DFT results

crystal	symmetry	system	theory	defect formation enthalpy with the Fermi energy at midgap [eV]
ordered Mg0.4Cd0.6Se	No. 119	hydrogen at an interstitial site (H_{i}), at the chemical potential limit most favorable to the defect	r²SCAN+rVV10 with HSE06 band edges	1.60